First-principles data

r2SCAN+rVV10 run on C₇H₃NO₆U (P2₁2₁2₁) finished: electric field gradient V_zz at U = 108 ×10²¹ V/m², electric field gradient asymmetry η at the uranium nucleus = 0.14, electric field gradient V_zz at N = -7.32 ×10²¹ V/m², electric field gradient asymmetry η at the nitrogen nucleus = 0.27, modulus of the nitrogen nuclear quadrupole coupling e²Qq/h = 3.62 MHz, max. NQR freq. (N) = 2.95 MHz
r2SCAN run on BaIrSi₂ (R3̄m) finished: electric field gradient V_zz at Ba = -5.84 ×10²¹ V/m², electric field gradient asymmetry η at the barium nucleus = 0.00, modulus of the barium nuclear quadrupole coupling e²Qq/h = 33.3 MHz, max. NQR freq. (Ba) = 16.7 MHz, electric field gradient V_zz at Si = 2.69 ×10²¹ V/m², electric field gradient asymmetry η at the silicon nucleus = 0.00
r2SCAN run on Zr₅CuAl₂ (Pbam) finished: electric field gradient V_zz at Cu = 2.24 ×10²¹ V/m², electric field gradient asymmetry η at the copper nucleus = 0.19, modulus of the copper nuclear quadrupole coupling e²Qq/h = 11.9 MHz, max. NQR freq. (Cu) = 5.99 MHz, electric field gradient V_zz at Al = 1.04 ×10²¹ V/m², electric field gradient asymmetry η at the aluminum nucleus = 0.02
r2SCAN run on V₆FeCo (P4/mmm) finished: electric field gradient V_zz at Fe = -0.52 ×10²¹ V/m², electric field gradient asymmetry η at the iron nucleus = 0.00, electric field gradient V_zz at Co = -0.57 ×10²¹ V/m², electric field gradient asymmetry η at the cobalt nucleus = 0.00, modulus of the cobalt nuclear quadrupole coupling e²Qq/h = 5.81 MHz, max. NQR freq. (Co) = 1.25 MHz